DFT results

[r2SCAN] Ba6Ge2O (P21/c): formation energy = -1.00 eV/atom